rhombohedral BaCl₆Pu in R-3 by r2SCAN+rVV10 -> electron band mass 39.00 m0
monoclinic Hg₃Te₅Zn₂ in C2 by HSE06 -> electron band mass 0.05 m0
monoclinic CeK₂LaO₄ in P2/m by r2SCAN+U -> electron band mass 0.88 m0
orthorhombic BaLu₂O₄ in Pnma by r²SCAN -> electron band mass 0.60 m0